DFT results

Sc$_3$MgPd$_{12}$ (P4/mmm); r2SCAN meta-GGA; CIE 1976 lightness 81; a* coordinate in CIELAB color space -4; colour coordinate b* -9; CIELAB chroma C* 10
La$_2$CuAu$_3$Zn$_4$ (P$\bar{4}$m2); r2SCAN meta-GGA; CIE 1976 lightness 81; a* coordinate in CIELAB color space 4; colour coordinate b* 1; CIELAB chroma C* 4
Ti2Zn2Ga (Cmmm); r2SCAN meta-GGA; CIE 1976 lightness 77; a* coordinate in CIELAB color space 4; colour coordinate b* 2; CIELAB chroma C* 5
ordered Sr$_{0.5}$Ca$_{0.5}$RhN (P$\bar{4}$m2); r2SCAN meta-GGA; CIE 1976 lightness 72; a* coordinate in CIELAB color space 8; colour coordinate b* -2; CIELAB chroma C* 8
Ca$_2$Pt$_2$P (C2/c); r2SCAN meta-GGA; CIE 1976 lightness 71; a* coordinate in CIELAB color space 0.00; colour coordinate b* 1; CIELAB chroma C* 1
Cr$_3$Ni (Pm$\bar{3}$n); r2SCAN meta-GGA; CIE 1976 lightness 80; a* coordinate in CIELAB color space -1; colour coordinate b* 0.00; CIELAB chroma C* 2
YFe2B2C (I4/mmm); r2SCAN meta-GGA; CIE 1976 lightness 78; a* coordinate in CIELAB color space 0.00; colour coordinate b* 3; CIELAB chroma C* 3
Sc4ZrSb5 (Immm); r2SCAN+rVV10; CIE 1976 lightness 72; a* coordinate in CIELAB color space 0.00; colour coordinate b* 0.00; CIELAB chroma C* 0.00
Ti$_4$RhCu (Cmmm); r2SCAN meta-GGA; CIE 1976 lightness 83; a* coordinate in CIELAB color space -4; colour coordinate b* 5; CIELAB chroma C* 7
NiPdF$_2$ (R$\bar{3}$m); r2SCAN+U+rVV10; CIE 1976 lightness 71; a* coordinate in CIELAB color space 2; colour coordinate b* 11; CIELAB chroma C* 12
AuGe2Te2 (C2/c); r2SCAN+rVV10; CIE 1976 lightness 76; a* coordinate in CIELAB color space -1; colour coordinate b* -2; CIELAB chroma C* 2
YPt3 (P63/mmc); r2SCAN meta-GGA; CIE 1976 lightness 78; a* coordinate in CIELAB color space 0.00; colour coordinate b* -7; CIELAB chroma C* 7
ScAg8In2 (C2/m); r2SCAN meta-GGA; CIE 1976 lightness 87; a* coordinate in CIELAB color space 0.00; colour coordinate b* 0.00; CIELAB chroma C* 0.00
AmPd$_2$ (Fd$\bar{3}$m); r2SCAN meta-GGA; CIE 1976 lightness 80; a* coordinate in CIELAB color space -2; colour coordinate b* 2; CIELAB chroma C* 3
Hf$_2$Pd$_3$Cu$_2$ (C2/m); r2SCAN meta-GGA; CIE 1976 lightness 75; a* coordinate in CIELAB color space 4; colour coordinate b* 1; CIELAB chroma C* 4
Hf$_2$ZrGa (P4/mmm); r2SCAN meta-GGA; CIE 1976 lightness 81; a* coordinate in CIELAB color space 1; colour coordinate b* 5; CIELAB chroma C* 5